## NiHfF₆ (R3̄)
DFT (r2SCAN) results
total magnetic moment: 0.00 μB/formula unit

## Ti₃CdC₂ MAX phase
DFT (r2SCAN) results
net magnetic moment: 0.00 μB per formula unit

## LiCeNH₂ (Cmcm)
r2SCAN+rVV10 results
total magnetic moment: 0.00 μB per formula unit

## LiCrSnO₄ (Imma)
r2SCAN+U results
total spin moment: 0.00 μB per formula unit